{"compound": "NbTaTe", "space_group": "No. 129", "method": "r2SCAN+rVV10", "unit-cell volume [Å³]": 129.5, "number of atoms in the cell": 6, "volume per atom [Å³]": 21.59}
{"compound": "Cs₃Ge₁₁KSi₁₂", "space_group": "No. 223", "method": "r2SCAN+rVV10", "unit-cell volume [Å³]": 1194, "number of formula units Z": 2, "volume per atom [Å³]": 22.12}
{"compound": "AuInLa₄", "space_group": "No. 11", "method": "r2SCAN meta-GGA", "unit-cell volume [Å³]": 379.9, "number of atoms in the cell": 12}
{"compound": "NbTiC2", "space_group": "P4/mmm", "method": "MACE-MPA-0 (machine-learned potential)", "unit-cell volume (Z = 1) [Å³]": 43.20}
{"compound": "N₂OZr₂", "space_group": "No. 139", "method": "r2SCAN meta-GGA", "unit-cell volume [Å³]": 178.2, "number of formula units Z": 2, "volume per atom [Å³]": 17.82}
{"compound": "Cs2ZnSn", "space_group": "Cmcm", "method": "r2SCAN meta-GGA", "unit-cell volume [Å³]": 706.4, "number of formula units Z": 4, "volume per atom [Å³]": 44.15}
{"compound": "BrN₂Nb₃O₄", "space_group": "No. 25", "method": "r2SCAN+rVV10", "unit-cell volume [Å³]": 155.8, "number of atoms in the cell": 10, "volume per atom [Å³]": 15.58}
{"compound": "AgAl₄Ir₂Ni", "space_group": "No. 65", "method": "vdW-DF2", "unit-cell volume (Z = 2) [Å³]": 240.8, "volume per atom [Å³]": 15.05}
{"compound": "ordered Rb₀.₅Li₁.₅S", "space_group": "No. 12", "method": "HSE06 hybrid DFT", "unit-cell volume [Å³]": 495.1, "number of atoms in the cell": 24, "volume per atom [Å³]": 20.63}
{"compound": "BaF₅Sn", "space_group": "No. 139", "method": "r2SCAN meta-GGA", "unit-cell volume (28 atoms) [Å³]": 534.5}
{"compound": "Ba2ScUO6", "space_group": "Fm-3m", "method": "r2SCAN meta-GGA", "unit-cell volume (Z = 4) [Å³]": 616.0}
{"compound": "Au₃Pd₄", "space_group": "No. 71", "method": "r2SCAN meta-GGA", "unit-cell volume (14 atoms) [Å³]": 224.0, "volume per atom [Å³]": 16.00}